DFT results

Q: What does strained cells' stresses (r²SCAN) give for tetragonal Ba2ZnN2 in I4/mmm (temperature: 600, bands: hse06, carriers: holes, doping: 19)?
A: The longitudinal modulus, as AMSET was given it is 91 GPa.

Q: What does strained cells' stresses (r²SCAN) give for tetragonal CuGa3P2Se2 in P-4m2 (temperature: 600, bands: hse06, carriers: holes, doping: 19)?
A: The longitudinal modulus, as AMSET was given it is 137 GPa.